Within r²SCAN, YZr$_2$N in Cmmm is found to have a density of 5.95 g/cm³, an energy above competing phases of 84 meV/atom, a cohesive energy of 6.02 eV/atom and a states at Fermi level of 0.84 per eV per atom.
Within r²SCAN, GdCuGaGe$_{24}$Si$_{32}$P$_5$ in P1 is found to have a density of 3.80 g/cm³, an energy above competing phases of 106 meV/atom and a cohesive energy of 4.22 eV/atom.
SnCl$_4$ in I$\bar{4}$2m was studied in HSE06+D3, where its density equals 2.515 g/cm³, its mean distance to the nearest neighbour equals 2.290 Å, its lattice constant a equals 5.611 Å, its lattice constant c equals 10.93 Å and its mean distance from the Sn site to its 4 nearest neighbours equals 2.290 Å.
Within GGA-PBEsol, NiSn in Cmcm is found to have a density of 9.244 g/cm³, a mean distance to the nearest neighbour of 2.570 Å, a lattice constant a of 3.374 Å, a lattice constant b of 9.507 Å, a lattice constant c of 3.974 Å and a mean distance from the Ni site to its 9 nearest neighbours of 2.638 Å.
Y$_2$CuGe$_4$ in Amm2 was studied in r²SCAN, where its density equals 6.43 g/cm³.
Within SCAN, V$_{13}$O$_{16}$ in Fmm2 is found to have a density of 5.29 g/cm³ and a states at Fermi level of 0.37 per eV per atom.
zinc-blende AlAs was studied in r2SCAN+rVV10, where its density equals 3.72 g/cm³ and its cohesive energy equals 4.01 eV/atom. In experiments on AlAs (F-43m), the density is 3.7 g/cm³ and the cohesive energy is 3.88 eV per atom (zincblende).
Ca$_3$LaAu$_2$ in P2$_1$/m was studied in r²SCAN, where its density equals 6.14 g/cm³, its energy above competing phases equals 28 meV/atom, its cohesive energy equals 3.45 eV/atom and its states at Fermi level equals 0.85 per eV per atom.